compound  symmetry  functional  result
In5AlAs6  #156  DFT-PBEsol  unit-cell volume (Z = 1) 327.9 Å³
Al3BP4  #115  revTPSS  volume of the conventional unit cell 145.7 Å³; number of atoms in the cell 8